C6H5Cl3KNO5Ru (No. 2)
functional: r2SCAN+rVV10
number of electrons in occupied 3p states per Cl atom: 5.5
centroid of the occupied Cl 3p PDOS (E_VBM = 0): -2.35 eV

Mg2RhCu3 (R-3m)
functional: DFT (r2SCAN)
elastic shear modulus: 48 GPa
Young's modulus (Y): 127 GPa

a-La18.18Hf18.18O63.64
functional: r2SCAN+rVV10
remark: a learned potential made the glass; this method failed its lab check; its conductivities tend to be low
κAF at 100 K: 0.416 W/m·K
κAF at 150 K: 0.554 W/m·K
κAF at 200 K: 0.651 W/m·K
κAF at 250 K: 0.716 W/m·K
κAF at 400 K: 0.815 W/m·K
κAF at 500 K: 0.843 W/m·K

TaW2Ga (No. 123)
functional: MS-PBEl
calculated electronic band gap: 0.00 eV

LaPd5 (No. 191)
functional: PBEsol with the coupling to phonons
γ: 21.49 mJ/(mol K²)

MgMnHfSe4 (No. 74)
functional: DFT (r2SCAN)
maximum spin moment within an atomic sphere: 4.39 μ_B
total energy of the lowest non-AM ordering minus that of the lowest AM ordering: -8.5 meV per magnetic atom

Mg2Ir5Si3 (No. 36)
functional: DFT (r2SCAN)
g(EF): 0.36 per eV per atom

GdMn3V4O12 (No. 204)
functional: r2SCAN+U
theoretical density: 5.78 g/cm³
decomposition energy ΔEd (compound minus competing phases): 40 meV/atom

MgB2GeO6 (No. 148)
functional: DFT (r2SCAN)
me*: 1.05 m_e

Ni9Al2Sb (P4/mmm)
functional: DFT (r2SCAN)
magnetization M: 0.00 Bohr magnetons per atom

Sc3RhPd2Sn3 (No. 189)
functional: DFT (r2SCAN)
reflectance at a wavelength of 450 nm: 45 %
reflectance at a wavelength of 550 nm: 54 %
reflectance at a wavelength of 633 nm: 53 %
reflectance at a wavelength of 650 nm: 53 %

t-HfO2, +3% uniaxial strain along [001]
functional: DFT-PBEsol
lowest zone-center optical phonon frequency (negative if imaginary): 63.59 cm-1